Computed values

Within r2SCAN+rVV10, LaSnSb2 (P4/nmm) is found to have a CIE 1976 lightness of 80, a CIELAB a* of 4, a CIELAB b* of -2 and a CIELAB chroma C* of 4.
Within r2SCAN meta-GGA, La2Ag3Au4 (Fmmm) is found to have a N(EF) with SOC of 0.57 per eV per atom.
PrZr2F11 (Ibam) (T/K = 300) was studied in r2SCAN meta-GGA, where its κph ∥ a equals 1.4 W/(m·K), its b-direction phonon thermal conductivity kph equals 1.4 W/(m·K) and its κL along c equals 0.83 W/(m·K).
In4GaAsSb4 (R3m) was studied in r2SCAN meta-GGA (remark: without LO-TO splitting), where its top zone-centre optical mode equals 211 cm⁻¹.
Within r2SCAN with HSE06 band edges, F at the O position in MgAl2TiO6 (R3) (9b site (0.06, 0.7, 0.28)) (remark: further charges may be stable) is found to have a zero-phonon line for hole capture in charge state 0 of 3.84 eV, a lattice relaxation energy for hole capture by the 0 charge state of 1.06 eV, a mean phonon energy ħω for hole capture at q = 0 of 79 meV, a Huang–Rhys factor S (lower bound, hole capture, q = 0) of 13.4, a classical activation energy for non-radiative capture of a hole by the defect with charge 0 of 1.83 eV and an Eem (radiative h⁺ capture, initial charge 0) of 2.78 eV.
Tm vacancy in TmOI (P4/nmm) (in the growth that favours it most) was studied in r2SCAN+rVV10 with HSE06 band edges (remark: further charges may be stable), where its defect formation enthalpy with the Fermi energy at midgap equals 3.32 eV.
Within r2SCAN meta-GGA, Hf2PdCu3Al2 (P-4m2) is found to have a reflectance at 450 nm of 37 %, a reflectance at 550 nm of 45 %, a reflectance at 633 nm of 53 % and a reflectance at 650 nm of 53 %.
BaPd(SO4)2 (C2/m) was studied in r2SCAN meta-GGA, where its Pugh's ratio B/G equals 2.34, its longitudinal acoustic velocity equals 3.61 km/s, its transverse sound velocity equals 1.88 km/s, its average sound velocity equals 2.11 km/s, its characteristic Debye temperature Θ equals 250 K and its lower limit of lattice thermal conductivity equals 0.65 W/(m·K).
Within r2SCAN+U, CrNbF6 (P-1) is found to have a specific heat at constant volume at 298 K of 0.648 kJ/(kg K).
SrBi2O(BO3)2 (P6_3/m) was studied in r2SCAN+rVV10 and r2SCAN, where its conduction-band Fröhlich electron–phonon coupling constant equals 4.95, its electron polaron stabilization energy equals 261 meV, its electron polaron effective mass equals 10 m₀, its dimensionless Fröhlich hole–phonon coupling constant equals 3.43, its polaronic binding energy of a hole equals 176 meV and its m_pol (holes) equals 2.8 m₀.
Within revPBE+D3, gadolinium orthoferrite (GdFeO3) is found to have a frequency of the highest optical mode at Γ with LO–TO splitting of 564 cm⁻¹.
Within r2SCAN meta-GGA, CuAuGa2O4 (P-6m2) is found to have an elastic stiffness C11 of 265 GPa, an elastic stiffness C12 of 100 GPa, an elastic stiffness C13 of 109 GPa, an elastic stiffness C33 of 489 GPa and an elastic stiffness C44 of 29.9 GPa.
Ca4H6O (P4_2/nmc) was studied in r2SCAN shifted to the HSE06 gap, where its static refractive index n(0) equals 1.81, its high-frequency relative permittivity equals 3.27, its refractive index at 589 nm equals 1.86, its zero-frequency electronic birefringence Δn(0) equals 0.011, its Δn at 589 nm equals 0.013 and its Abbe value equals 21.
Within r2SCAN+rVV10, TiVBi (I4/mmm) is found to have an unscreened plasma frequency of 2.99 eV, an rms Fermi velocity ⟨v_F²⟩^(1/2) of 3.40 ×10⁵ m/s, a ρ·λ of 21.1 ×10⁻¹⁶ Ω m², a minimum plasma energy ħω_p of 0.85 eV, a largest intraband plasma frequency of 3.61 eV and a ρλ product along the best axis of 14.5 ×10⁻¹⁶ Ω m².
Within rVV10, Sn2PbGeSe8 (P2/m) (+4.5% shear strain between [100] and [010]) is found to have a mean density of states in a window of roughly ±0.4 eV centred on EF of 0.556 states/eV per atom, an E(ε) − E(0) of 3.389 meV atom⁻¹ and a shearing stress (τ) of 0.890 GPa.
Zn4Al5 (I4/mmm) was studied in r2SCAN meta-GGA, where its electric field gradient (EFG) Vzz at zinc nuclei equals -0.41 ×10²¹ V/m², its zinc electric field gradient (EFG) asymmetry parameter equals 0.54, its size of the Zn NMR quadrupolar coupling CQ equals 1.20 MHz and its maximum zinc nuclear quadrupole resonance (NQR) frequency equals 0.341 MHz.
Within r2SCAN meta-GGA, LaCu2SnSb (P4/nmm) is found to have a shortest Cu–Sb bond length of 2.53 Å, a shortest Cu–Sn bond length of 2.66 Å and a shortest La–Sb bond length of 3.39 Å.
Zr4GaSi (I422) (under 1.5 GPa pressure) was studied in HSE06 hybrid DFT, where its mean atomic volume equals 20 Å³/atom.
Within r2SCAN meta-GGA, MgZrN2 (I4_1/amd) (T/K = 300) is found to have a median mean free path of heat carriers of 110 nm, a median phonon group velocity (heat-carrying modes) of 4.9 km/s and a thermal-conductivity-weighted median phonon lifetime of 14 ps.
Bi2Te2S (0001) [R-3m] on HfZrO4 (001) [P-1] [baddeleyite (001)] was studied in r2SCAN+rVV10 with HSE06 band edges, where its hole barrier from the film into the substrate equals 2.53 eV and its electron barrier from the substrate into the film equals -2.60 eV.
Within DFT (PBEsol), FeCoNi2Pt4 (I4/mmm) is found to have a magnetic moment of 1.0 Bohr magnetons per atom.
A neutral Ar interstitial in H6Cu3NiO6Cl2 (R-3m) (36-atom cell, from the pure elements) was studied in r2SCAN meta-GGA (remark: doubtful), where its energy of formation equals 3.1 eV.
BaSbAsO6 (P312) (under 16 GPa pressure) was studied in SevenNet-l3i5+D3(BJ) (machine-learned potential), where its mean atomic volume equals 13 Å³/atom.
Within r2SCAN+rVV10, PbGe3Se4 (Pm) is found to have an electric field gradient (EFG) Vzz at lead nuclei of -12.8 ×10²¹ V/m² and a lead electric field gradient (EFG) asymmetry parameter of 0.29.
CB electrons in α-Na2PtO3 was studied in HSE06 + SOC, where its S (900 K, doping 1e+18 cm⁻³) equals -758 μV/K, its S (900 K, doping 1e+19 cm⁻³) equals -560 μV/K, its S (900 K, doping 1e+20 cm⁻³) equals -362 μV/K and its S (900 K, doping 1e+21 cm⁻³) equals -171 μV/K.
Within r2SCAN shifted to the HSE06 gap, NiFeS4 (P2_1/c) is found to have a calculated energy difference ΔE (absorption onset minus band gap) of 0.19 eV, an energy at which direct absorption first reaches 10 per micrometre of 2.57 eV, an absorption coefficient at 589 nm from direct transitions of 0.00 per μm and a photovoltaic efficiency limit of a 0.5 μm film from direct optical transitions of 16.5 %.
ZrSi(001)/Si(111) contact with B dopant atoms on interfacial Si sites (sheet concentration of 1.95×10¹⁴ atoms/cm²) was studied in r2SCAN meta-GGA (remark: a nearly equal site gives another shift; a lone dopant may differ; an idealized interface; this method failed its lab check), where its dopant-induced shift of the electron Schottky barrier equals 0.50 eV.
Within r2SCAN+U+rVV10, chromium(III) oxychloride (Pmmn) is found to have a sliding barrier ΔE_slide of 4.18 meV/Å².
the junction between In0.5Al0.4375Ga0.0625P and GaAs, pseudomorphic on GaAs(001) was studied in HSE06 + SOC, where its hole barrier from the first layer into the second layer equals -0.723 eV, its calculated energy gap of the first layer equals 2.197 eV and its calculated energy gap of the second layer equals 1.304 eV.
MnAu2F8 (P2_1/c) was studied in r2SCAN+U, where its elastic stiffness C11 equals 49.0 GPa, its elastic stiffness C12 equals 12.1 GPa, its elastic stiffness C13 equals 17.9 GPa, its elastic stiffness C22 equals 29.7 GPa, its elastic stiffness C23 equals 12.7 GPa and its elastic stiffness C33 equals 39.1 GPa.
Ba4NiAu (C2/c) was studied in r2SCAN meta-GGA, where its number of 5p electrons per barium atom in filled states equals 6.0, its occupied Ba 5p band center relative to the Fermi level equals -14.42 eV, its number of 3d electrons per nickel atom in filled states equals 9.2, its occupied Ni 3d band center relative to the Fermi level equals -1.49 eV, its number of 5d electrons per gold atom in filled states equals 9.8 and its occupied Au 5d band center relative to the Fermi level equals -4.70 eV.
defect chalcopyrite zinc gallium telluride (I-4) was studied in at 0 K, r2SCAN, where its largest clamped electro-optic coefficient equals 6.04 pm/V, its largest clamped electro-optic figure of merit n³r/ε with ε along the field equals 13.93 pm/V and its maximum clamped electro-optic figure of merit n³r equals 161.3 pm/V.